formula; space group; theory; result
Y6P2TeS3; C2/m; r2SCAN meta-GGA; "permittivity at 633 nm (ε1) -0.95; permittivity at 633 nm (ε2) 2.9"
Y4Fe2InGe4; C2/m; r2SCAN meta-GGA; bulk modulus 86 GPa
CaRu₂O₆; P3̄1m, trigonal; r2SCAN meta-GGA; "rms displacement at 298 K (Ca, c) 0.079 Å; rms displacement at 298 K (Ca, perpendicular to c) 0.091 Å; rms displacement at 298 K (Ru, c) 0.077 Å; rms displacement at 298 K (Ru, perpendicular to c) 0.063 Å; rms displacement at 298 K (O, c) 0.093 Å; rms displacement at 298 K (O, perpendicular to c) 0.083 Å"
Gd2UO6; Immm; r²SCAN shifted to the HSE06 gap; "onset of direct absorption at 1 per μm 3.68 eV; theoretical onset above band gap 0.64 eV; onset of direct absorption at 10 per μm 4.05 eV; direct absorption at 589 nm 0.00 per μm; efficiency of an ideal solar cell 0.5 μm thick by direct absorption 1.5 %"